First-principles data

When a Zr-for-Ga substitution complexed with a C-for-O substitution in monoclinic Ga$_{2}$O$_{3}$ is calculated with DFT-HSE06 (remark: C_O–Zr_Ga(+5) has rearranged away from the named sites; C_O–Zr_Ga(+5) may not be converged; C_O–Zr_Ga(+4) has rearranged away from the named sites; C_O–Zr_Ga(+4) may not be converged), the transition level above valence band (+5/+4) is 1.77 eV and the transition level below conduction band (+5/+4) is 2.41 eV.

When a N self-interstitial in non-crystalline Al–N–O (42.9 at.% Al, 14.3 at.% N and 42.9 at.% O) (avg. over sites) is calculated with DFT-r2SCAN (remark: the same calculation in HSE06 failed its lab check in oxides; a learned potential made the glass), the transition level above valence band (+1/0) is 1.01 eV, the transition level above valence band (0/-1) is 1.62 eV, the transition level above valence band (-1/-2) is 2.42 eV, the transition level above valence band (-2/-3) is 2.12 eV, the transition level above valence band (+1/-1) is 1.32 eV and the transition level above valence band (0/-2) is 2.02 eV.